1. AlBInP3 (P3m1, no. 156): RPA@r2SCAN formation energy -0.2 eV per atom
2. rhombohedral ferric oxide (10-11) on a cubic yttrium nitride (100) substrate: r2SCAN+rVV10 work of separation 1.66 J/m², shortest distance across 1.94 Å, interface dipole 1.79 eV